compound & symmetry & system & theory & remark & result \\
\hline
KAgBr6 & P-1 & - & r²SCAN+rVV10 shifted to the HSE06 gap & - & principal refractive index at 589 nm (axis inclined 54° to c) 1.77; n(589 nm) at 35° from the b axis 1.89; principal refractive index at 589 nm (axis inclined 37° to c) 4.00 \\
TaP & #109 & - & r²SCAN with spin–orbit coupling & The undoped crystal's own electrons and holes change the coefficient by 10 μV/K or more up to 10²⁰ per cm³ at 300 K, up to 10²⁰ at 600 K and up to 10²¹ at 900 K, and the second set's often at heavier doping and lower temperature too. Those values, of which some even have their sign reversed, hang on the overlap, and on giving electrons and holes the same relaxation time. r2SCAN can close a real gap. HSE06 gives these bands no gap & Seebeck coefficient at zero doping and 300 K with 1/τ(E) ∝ DOS(E) 35 uV/K; Seebeck coefficient at zero doping and 600 K with 1/τ(E) ∝ DOS(E) 31 uV/K; Seebeck coefficient at zero doping and 900 K with 1/τ(E) ∝ DOS(E) 25 uV/K \\
BaSrZn$_{2}$F$_{8}$ & #82 & - & DFT-r2SCAN & - & rms vibrational amplitude of barium along a single axis at T = 0 K 0.039 Å; rms vibrational amplitude of strontium along a single axis at T = 0 K 0.042 Å; rms vibrational amplitude of zinc along a single axis at T = 0 K 0.048 Å; rms vibrational amplitude of fluorine along a single axis at T = 0 K 0.073 Å \\
La$_{2}$FeCo$_{3}$ & #63 & - & DFT-r2SCAN & metallic, and in good metals electrons carry most of the heat & B/G ratio 2.49; P-wave velocity V$_{P}$ 3.61 km/s; shear sound velocity 1.85 km/s; average elastic wave velocity v$_{m}$ 2.07 km/s; Θ$_{D}$ 237 K; lower limit of lattice thermal conductivity 0.60 W/m·K \\
RbCuBr$_{3}$ & #139 & - & r²SCAN+rVV10 & - & enthalpy of formation -1.1 eV/atom \\
Pd$_{2}$PtCu(021) & #65 & - & DFT-r2SCAN & - & WF 5.2 eV \\
Nb$_{2}$MoO$_{8}$ & #35 & ε_[010] = -3.6%, uniaxial & DFT-HSE06 & - & theoretical energy band gap 2.7 eV \\
Sc$_{2}$Mg$_{3}$Zn$_{2}$ & #65 & - & DFT-r2SCAN & - & Drude plasma energy ħΩ_p 3.14 eV; Fermi-surface rms average of v$_{F}$ 3.64 ×10⁵ m/s; resistivity–mean free path product (ρλ) 20.6 ×10⁻¹⁶ Ω m²; smallest intraband plasma frequency 2.06 eV; largest principal value of ω$_{p}$ 3.97 eV; product of resistivity and electron mean free path along the most favourable axis 14.2 ×10⁻¹⁶ Ω m² \\
Na$_{4}$BaP$_{2}$ & #166 & in the unit cell of Na$_{4}$BaAs$_{2}$ & DFT-HSE06 & - & theoretical E$_{g}$^dir 1.362 eV \\
GaAl$_{4}$P$_{5}$ & #44 & V$_\text{Al}$ defect, 4d position, fractional coordinates 0, 0.4, 0 & r²SCAN with HSE06 band edges & further charges may be stable & (2-/3-) level relative to the valence band maximum 1.75 eV \\
BaZn2In2 & I4/mmm & - & DFT-r2SCAN & - & energy width ΔE of the hyperbolic window 0.00 eV; average imaginary part of the interband relative permittivity (800–2500 nm) 21 \\
(NH$_{4}$)$_{2}$MoO$_{4}$ & #12 & - & r²SCAN+rVV10 & - & elastic modulus c$_{46}$ -2.4 GPa \\